| formula | space group | functional | remark | result |
|---|---|---|---|---|
| NiMoN2 | P63/mmc | DFT-r2SCAN | - | magnetic moment 0.00 μB/formula unit |
| CaFeO2 | P4/mmm | DFT (LDA) | other calculations of this phase find no net moment | magnetic moment 2.62 μB/formula unit |
| NiZn4 | P213 | DFT-r2SCAN | - | net moment 0.00 μB/formula unit |
| TaGaSi | Cmcm | DFT-HSE06 | - | net moment per formula unit 0.00 μB |
| zinc-blende CuCl | F-43m | DFT-r2SCAN | - | magnetic moment 0.00 μB/formula unit |
| CaMnTc2O6 | R3 | DFT-HSE06 | - | net moment 1.0 μB/formula unit |
| orthorhombic inverse perovskite Sr3SiO | - | DFT-r2SCAN | - | net magnetic moment 0.00 μB per formula unit |
| Y3Co4Ge4 | Immm | DFT-r2SCAN | - | net magnetic moment 1.80 μB per formula unit |